Calculated properties

Mn2FeSn (F-43m, cubic), (1 1 0) facet, film thickness 4.2 Å; PBEsol+DMFT; maximum long-time d-shell magnetic moment in the paramagnetic phase 3.938 μB; largest instantaneous d-shell moment m_inst 4.010 μB
VSn2S5Se (P3m1, trigonal), at the lattice parameters of ZrSn2S5Se; PBEsol+DMFT; maximum long-time d-shell magnetic moment in the paramagnetic phase 1.241 μB; largest instantaneous d-shell moment m_inst 2.038 μB; quasiparticle mass renormalization 2.202
Mg3HfTi2Pt6 (Cmmm, orthorhombic); PBEsol+DMFT; maximum long-time d-shell magnetic moment in the paramagnetic phase 0.430 μB; largest instantaneous d-shell moment m_inst 1.639 μB; quasiparticle mass renormalization 1.322
CdMn3Se2Te2 (R3m); PBEsol+DMFT (remark: not the ground state); maximum long-time d-shell magnetic moment in the paramagnetic phase 4.846 μB; largest instantaneous d-shell moment m_inst 4.862 μB
MgV2S6 (C2/m), +1.5% biaxial strain in the (001) plane; PBEsol+DMFT; maximum long-time d-shell magnetic moment in the paramagnetic phase 0.085 μB; largest instantaneous d-shell moment m_inst 1.716 μB
RhZn2Al6 (P-62m, hexagonal); PBEsol+DMFT; maximum long-time d-shell magnetic moment in the paramagnetic phase 0.029 μB; largest instantaneous d-shell moment m_inst 1.103 μB; quasiparticle mass renormalization 1.012
ScNi2Al3 (P63/mmc), Zn substituting for Ni, 1 in 16; PBEsol+DMFT; maximum long-time d-shell magnetic moment in the paramagnetic phase 0.044 μB; largest instantaneous d-shell moment m_inst 0.952 μB
trirutile-type nickel antimonate; PBEsol+DMFT; maximum long-time d-shell magnetic moment in the paramagnetic phase 1.871 μB; largest instantaneous d-shell moment m_inst 1.908 μB